Calculations on PdYSb2 (space group P4/nmm) with DFT (r2SCAN) yield a plasma frequency ω_p of 4.51 eV, a v_F,rms of 5.85 ×10⁵ m/s, a ρλ of 15.4 ×10⁻¹⁶ Ω m², a lowest plasma frequency ω_p of 2.89 eV, a maximum Drude plasma frequency of 5.13 eV and a ρ × λ (best axis) of 12.1 ×10⁻¹⁶ Ω m². With r²SCAN+rVV10, we obtain for CrZr3S8 (space group R-3m) a plasma frequency ω_p of 1.70 eV, a v_F,rms of 2.07 ×10⁵ m/s, a ρλ of 37.9 ×10⁻¹⁶ Ω m², a lowest plasma frequency ω_p of 1.16 eV, a maximum Drude plasma frequency of 1.91 eV and a ρ × λ (best axis) of 30.6 ×10⁻¹⁶ Ω m².